Simulation summary

formula & space group & functional & conduction-band DOS effective mass from HSE06 [m_0] \\
\hline
orthorhombic In$_{3}$Li$_{2}$NaSe$_{3}$S$_{3}$ & I2$_{1}$2$_{1}$2$_{1}$ & HSE06 with spin-orbit coupling where it matters, at 300 K & 0.28 \\
rhombohedral SiTe & R3m & HSE06 with spin-orbit coupling where it matters, at 300 K & 0.57 \\